Simulation summary

Formula	Space group	Method	Result
hexagonal GaNi	P6/mmm	DFT (r2SCAN)	phonon-limited electrical resistivity at 300 K in the lowest-resistivity direction 2.88 micro-ohm cm; ρ_max/ρ_min over crystal directions 8.87; r2SCAN electron-phonon resistivity at 77 K in the Ziman approximation 0.99 micro-ohm cm; phonon-limited (1/ρ)(dρ/dT) at T = 300 K from r2SCAN 0.37 % per K; r2SCAN Drude scattering time τ at 300 K 22.1 fs; r2SCAN plasma frequency 5.61 eV
tetragonal InPt4SiZn	P4/mmm	DFT (r2SCAN)	phonon-limited electrical resistivity at 300 K in the lowest-resistivity direction 4.12 micro-ohm cm; ρ_max/ρ_min over crystal directions 1.79; r2SCAN electron-phonon resistivity at 77 K in the Ziman approximation 1.05 micro-ohm cm; phonon-limited (1/ρ)(dρ/dT) at T = 300 K from r2SCAN 0.358 % per K; r2SCAN Drude scattering time τ at 300 K 19.0 fs; r2SCAN plasma frequency 6.64 eV
CrB-type niobium monoboride	Cmcm	DFT-PBEsol	phonon-limited electrical resistivity at 300 K in the lowest-resistivity direction 7.74 micro-ohm cm; ρ_max/ρ_min over crystal directions 1.51; phonon-limited electrical resistivity at 77 K from the Ziman formula 0.56 micro-ohm cm; temperature coefficient of the phonon-limited resistivity at 300 K 0.46 % per K; Drude relaxation time at 300 K 22.9 fs; Drude plasma frequency ω_p from PBEsol 4.89 eV
LiCa2Pt2	Immm	DFT-PBEsol	phonon-limited electrical resistivity at 300 K in the lowest-resistivity direction 4.80 micro-ohm cm; ρ_max/ρ_min over crystal directions 2.35; phonon-limited electrical resistivity at 77 K from the Ziman formula 1.39 micro-ohm cm; temperature coefficient of the phonon-limited resistivity at 300 K 0.36 % per K; Drude relaxation time at 300 K 27.8 fs; Drude plasma frequency ω_p from PBEsol 4.83 eV
Ta3W2Ir	P-3m1	DFT-PBEsol	phonon-limited electrical resistivity at 300 K in the lowest-resistivity direction 11.39 micro-ohm cm; ρ_max/ρ_min over crystal directions 1.17; phonon-limited electrical resistivity at 77 K from the Ziman formula 1.88 micro-ohm cm; temperature coefficient of the phonon-limited resistivity at 300 K 0.36 % per K; Drude relaxation time at 300 K 17.9 fs; Drude plasma frequency ω_p from PBEsol 4.66 eV